First-principles data

Ag2SnTeSe2 [Cmc21], Sn-site Al by r2SCAN+rVV10 with HSE06 band edges => transition level above valence band (0/-1) 0.07 eV, transition level below conduction band (0/-1) 0.68 eV
AgCd2AlS4 [I-42m], Al-site Mg by HSE06 (remark: further charges may be stable) => transition level above valence band (+1/0) 0.08 eV, transition level below conduction band (+1/0) 2.39 eV, transition level above valence band (0/-1) 0.35 eV, transition level below conduction band (0/-1) 2.12 eV
GaAl4Sb5 [Imm2], interstitial Sb by r2SCAN+rVV10 with HSE06 band edges => transition level above valence band (+1/0) 0.62 eV, transition level below conduction band (+1/0) 0.98 eV, transition level above valence band (0/-1) 0.80 eV, transition level below conduction band (0/-1) 0.80 eV
SrCa4O5 [C2/m], vacant Ca site, on the 4i (0.4, 0, 0.6) site by HSE06 => transition level above valence band (+2/-1) 0.52 eV, transition level below conduction band (+2/-1) 4.64 eV, transition level above valence band (-1/-2) 0.95 eV, transition level below conduction band (-1/-2) 4.21 eV
C10H8N6Se2Zn [Cmce], N-site S, Wyckoff site 8f, x = 0, y = 0.1, z = 0.86 by r2SCAN+rVV10 with HSE06 band edges => transition level above valence band (+1/0) 1.51 eV, transition level below conduction band (+1/0) 1.52 eV
AgMg2AlSe4 [I-42m], Ag on Mg's site by r2SCAN+rVV10 with HSE06 band edges => transition level above valence band (0/-1) 1.00 eV, transition level below conduction band (0/-1) 1.91 eV
BaZn2(PO4)2 [P21/c], Zn-site Mn, at (0.43, 0.07, 0.71) on a 4e lattice site by r2SCAN with HSE06 band edges => transition level above valence band (+2/+1) 0.82 eV, transition level below conduction band (+2/+1) 5.29 eV, transition level above valence band (+1/0) 2.29 eV, transition level below conduction band (+1/0) 3.83 eV
sillimanite (Al2SiO5), interstitial O by HSE06 => transition level above valence band (+2/+1) 0.73 eV, transition level below conduction band (+2/+1) 6.34 eV, transition level above valence band (+1/0) 1.69 eV, transition level below conduction band (+1/0) 5.38 eV, transition level above valence band (0/-1) 3.00 eV, transition level below conduction band (0/-1) 4.07 eV
K2ThSeS2 [C2/m], Pr on Th's site by HSE06 (remark: 4f levels left out) => transition level above valence band (+1/-1) 0.88 eV, transition level below conduction band (+1/-1) 2.78 eV
tellurium(IV) oxide (TeO2) [Fdd2], O-site F by HSE06 (remark: further charges may be stable) => transition level above valence band (+1/-1) 2.86 eV, transition level below conduction band (+1/-1) 1.54 eV
HgCd3Cl8 [R-3m], Hg vacancy by HSE06 => transition level above valence band (+1/0) 0.31 eV, transition level below conduction band (+1/0) 3.47 eV, transition level above valence band (0/-2) 1.46 eV, transition level below conduction band (0/-2) 2.32 eV
Li2CaGeO4 [I-42m], O vacancy by DD-RSH-CAM (remark: further charges may be stable) => transition level above valence band (+2/+1) 3.84 eV, transition level below conduction band (+2/+1) 4.35 eV, transition level above valence band (+1/0) 3.99 eV, transition level below conduction band (+1/0) 4.20 eV